When Nb5V (space group C2/m) is calculated with r2SCAN meta-GGA, the energy above hull is 37 meV/atom, the cohesive energy is 6.12 eV/atom, the states at Fermi level is 1.18 per eV per atom, the unenhanced Sommerfeld coefficient is 16.68 mJ/(mol K²) and the density is 8.17 g/cm³.